{"formula": "LaRhAs", "sg": "I41md", "xc": "DFT (r2SCAN)", "plasma frequency [eV]": 3.0, "vF,rms [×10⁶ m/s]": 0.40, "spin-summed Fermi-level DOS [per eV per atom]": 0.48, "EPC constant λ": 0.60, "transport electron-phonon coupling constant": 0.65, "phonon energy at which the cumulative transport electron-phonon coupling reaches half its total [meV]": 11}